DFT results

* monoclinic AuW7Se16 (space group Cm): r2SCAN+rVV10 ΔEf -0.41 eV/atom
* monoclinic Sc4TiVPd6 (space group C2/m): DFT (LDA) calculated energy gap 0.00 eV
* cubic Zn4P6N12Se (space group I-43m), valence-band holes: HSE06 + SOC Seebeck coefficient at 300 K and a carrier concentration of 1e+18 cm⁻³ 783 μV K⁻¹, Seebeck coefficient at 300 K and a carrier concentration of 1e+19 cm⁻³ 584 μV K⁻¹, Seebeck coefficient at 300 K and a carrier concentration of 1e+20 cm⁻³ 387 μV K⁻¹, Seebeck coefficient at 300 K and a carrier concentration of 1e+21 cm⁻³ 194 μV K⁻¹
* monoclinic Li4(O2)9 (space group P21/c): DFT-r2SCAN convex hull distance ΔE_hull 93 meV/atom, E_coh per atom 3.09 eV/atom, density 1.68 g/cm3
* triclinic In2O(PO4) (space group P-1), valence-band holes: r2SCAN + SOC Seebeck coefficient at 600 K and a carrier concentration of 1e+18 cm⁻³ 772 μV K⁻¹, Seebeck coefficient at 600 K and a carrier concentration of 1e+19 cm⁻³ 574 μV K⁻¹, Seebeck coefficient at 600 K and a carrier concentration of 1e+20 cm⁻³ 376 μV K⁻¹, Seebeck coefficient at 600 K and a carrier concentration of 1e+21 cm⁻³ 180 μV K⁻¹
* PtGaAl4 (space group I41/amd): DFT-r2SCAN ΔEf -0.55 eV/atom
* rhombohedral Sr3RhCmO6 (space group R-3c): DFT-r2SCAN total magnetization 0.00 μB per formula unit
* Cmc21 Rb2S3(110) on Fm-3m CeO2(111): r2SCAN+rVV10 with HSE06 band edges ΔEv (film relative to the substrate) 2.16 eV, ΔEc (film relative to the substrate) 1.08 eV
* GaRhS3 (space group Pnma), electrons: r2SCAN + SOC Seebeck coefficient at 600 K and a carrier concentration of 1e+18 cm⁻³ -766 μV K⁻¹, Seebeck coefficient at 600 K and a carrier concentration of 1e+19 cm⁻³ -568 μV K⁻¹, Seebeck coefficient at 600 K and a carrier concentration of 1e+20 cm⁻³ -371 μV K⁻¹, Seebeck coefficient at 600 K and a carrier concentration of 1e+21 cm⁻³ -184 μV K⁻¹
* monoclinic C12H16CaCl2N4O4 (space group C2/c): DFT-HSE06 calculated energy gap 4.84 eV
* CuAlTeS (space group I212121), holes: HSE06 + SOC Seebeck coefficient at 600 K and a carrier concentration of 1e+18 cm⁻³ 661 μV K⁻¹, Seebeck coefficient at 600 K and a carrier concentration of 1e+19 cm⁻³ 467 μV K⁻¹, Seebeck coefficient at 600 K and a carrier concentration of 1e+20 cm⁻³ 297 μV K⁻¹, Seebeck coefficient at 600 K and a carrier concentration of 1e+21 cm⁻³ 152 μV K⁻¹
* orthorhombic Ca6Au2Ga (space group Fmmm): DFT-r2SCAN ΔEf -0.52 eV/atom
* orthorhombic Ag2O3(111) (space group Fdd2): DFT-r2SCAN surface energy 0.85 J/m^2
* tetragonal ordered BaMg0.75Zn0.25 (space group P4/mmm), biaxial ε∥ = +2.4%, (001) plane: DFT-r2SCAN out-of-plane strain normal to (001) -2.754 %
* orthorhombic Ca2Zn2Sn (space group Cmmm): DFT-r2SCAN electric field gradient (EFG) Vzz at calcium nuclei 0.48 ×10²¹ V/m², Ca quadrupolar asymmetry parameter ηQ 0.38, abs(CQ) for Ca 0.473 MHz, highest-frequency Ca NQR line 0.100 MHz, electric field gradient (EFG) Vzz at zinc nuclei -5.88 ×10²¹ V/m², Zn quadrupolar asymmetry parameter ηQ 0.93
* Ba3Al2Sn4 (space group C2/m): DFT-r2SCAN per-atom electron population of the occupied Sn(5p) states 3.4, occupied Sn 5p band centre relative to EF -2.21 eV
* monoclinic Pb4Sn2S3Se3 (space group Cm): mBJ (remark: doubtful) electron effective mass m* 0.21 m_e
* triclinic LiInNb3Cl9 (space group P-1): DFT-r2SCAN K0 22 GPa
* Ni9Zn2Sb (space group P4/mmm), Pb substituting for Sb, 1 in 4: MACE-MPA-0 (machine-learned potential) energy of substitution 1.48 eV
* Ba2GdFeO6 (space group Fm-3m): r2SCAN+U per-atom electron population of the occupied Fe(3d) states 5.6, iron 3d band centre (filled states only, valence band top at zero) -5.41 eV, per-atom electron population of the occupied O(2p) states 5.0, oxygen 2p band centre (filled states only, valence band top at zero) -1.85 eV
* largely disordered Hf3Cu on amorphous Al2O3 with 2 O/nm² between them: DFT-r2SCAN (remark: a learned potential made the glass) vacuum work function of the separated metal slab 3.639 eV, work of separation with slabs frozen at the interface geometry 3.645 J/m^2
* MnVO3-II: r2SCAN+U max. atomic moment 4.14 μB, magnetic polarization J 0.00 T, energy advantage of parallel spin alignment over the best alternative arrangement -10 meV per magnetic atom
* CeNp5S6 (space group C2/m): DFT-r2SCAN magnitude of the Ce spin magnetic moment with spin-orbit coupling 0.93 μB, magnitude of the Np spin magnetic moment with spin-orbit coupling 3.47 μB
* trigonal Gd2O2(CN2) (space group P-3m1): r2SCAN shifted to the HSE06 gap RI at 589 nm (polarization ⊥ c) 1.92, refractive index n in the crystallographic c direction at λ = 589 nm 2.25
* V2P3O10 (space group P21/m): DFT-HSE06 MFP below which phonons contribute 50% of κ_lat at 300 K (HSE06, BTE) 81.5 nm, relative contribution of four-phonon processes to the scattering of heat-carrying modes at 300 K, from the Boltzmann transport equation with HSE06 13.8 %
* monoclinic AgAlSeS (space group Cc), valence-band holes: HSE06 + SOC Seebeck coefficient at 900 K and a carrier concentration of 1e+18 cm⁻³ 789 μV K⁻¹, Seebeck coefficient at 900 K and a carrier concentration of 1e+19 cm⁻³ 591 μV K⁻¹, Seebeck coefficient at 900 K and a carrier concentration of 1e+20 cm⁻³ 393 μV K⁻¹, Seebeck coefficient at 900 K and a carrier concentration of 1e+21 cm⁻³ 198 μV K⁻¹
* triclinic ordered PtSe0.125S0.875 (space group P1): DFT-PBEsol calculated energy gap 0.19 eV
* orthorhombic BaCuTe2O7 (space group Ama2), for T = 600 K: DFT-r2SCAN wavenumber below which modes carry 50% of the heat in a polycrystal with 100 nm grains 59 cm^-1, wavenumber below which modes carry 90% of the heat in a polycrystal with 100 nm grains 328 cm^-1
* LiInP2O7 (space group P21): DFT-r2SCAN elastic stiffness C44 49.0 GPa, elastic stiffness C55 35.0 GPa, elastic stiffness C66 55.4 GPa, elastic stiffness C15 -25.6 GPa, elastic stiffness C25 -23.4 GPa, elastic stiffness C35 -20.7 GPa
* TlInS2-III, for T = 300 K: DFT-r2SCAN κ_lat 1.3 W m-1 K-1, isotopically pure lattice thermal conductivity 1.3 W m-1 K-1, lattice thermal conductivity κL for 100 nm grains 1.0 W m-1 K-1, lattice thermal diffusivity 0.78 mm²/s, isochoric heat capacity per unit volume 1.63 MJ/(m³ K), heat-capacity-weighted anharmonic phonon linewidth as a percentage of frequency 6.9
* Ba2V1.5As0.5O7 (space group P-1), random alloy: DFT-r2SCAN E_mix -1.3 meV/atom, symmetric Margules parameter W -0.039 eV per shared site, density 4.59 g/cm3, volume in excess of the Vegard's law prediction 0.0 %
* orthorhombic SrCaZnSi3 (space group Fmmm): DFT-r2SCAN cell volume per atom 22.0 Å3/atom